DFT results

When Ca₄Dy₂NiAl₂O₁₁ (Immm) is calculated with r2SCAN (remark: 4f moments left out), the total magnetic moment per formula unit is 0.00 μB.

We ran r2SCAN+rVV10 on Mg₃WP₄ (Pmn2₁) and found that its total magnetic moment per formula unit is 0.00 μB.

When VTaSe4 (P-6m2) is calculated with r2SCAN (remark: another spin order may be lower), the total magnetic moment per formula unit is 0.93 μB.

When TlIn5S7 (P21/m) is calculated with r2SCAN, the total magnetic moment per formula unit is 0.00 μB.

We ran r2SCAN+rVV10 on KPdUSe₃ (Cmcm) and found that its total magnetic moment per formula unit is 0.00 μB.

When Ba₂CrTaS₆ (R-3m) is calculated with r2SCAN, the total magnetic moment per formula unit is 0.00 μB.

We ran HSE06 on magnesium cyanamide (MgCN₂) (P6₃/mmc) and found that its total magnetic moment per formula unit is 0.00 μB.

When Mn₃PO₇ (R3m) is calculated with HSE06 (remark: another spin order may be lower), the total magnetic moment per formula unit is 12.00 μB.

We ran r2SCAN+rVV10 on β-mercury sulfide (F-43m) and found that its total magnetic moment per formula unit is 0.00 μB.

We ran r2SCAN+rVV10 on barium zinc fluoride (BaZnF₄) (Cmc2₁) and found that its total magnetic moment per formula unit is 0.00 μB.

We ran PBE on Tl2GaF5 (P21/m) and found that its total magnetic moment per formula unit is 0.00 μB.

When GeBr2 (P-3m1) is calculated with r2SCAN+rVV10, the total magnetic moment per formula unit is 0.00 μB.

When Rb₂Ni₉In₈Ga₃ (R-3m) is calculated with r2SCAN+rVV10, the total magnetic moment per formula unit is 0.00 μB.

We ran r2SCAN+rVV10 on Y₂SbO₅ (C2) and found that its total magnetic moment per formula unit is 0.00 μB.

We ran r2SCAN on Fr2PuF6 (P-3m1) and found that its total magnetic moment per formula unit is 4.00 μB.

We ran PBE on LiNiRhF₆ (P4₂nm) and found that its total magnetic moment per formula unit is 0.00 μB.